Simulation summary

Q: What does r2SCAN meta-GGA give for CrB₂(101̄0) (P6₃/mmc) (without spin polarization)?
A: The surface energy is 2.84 J/m2.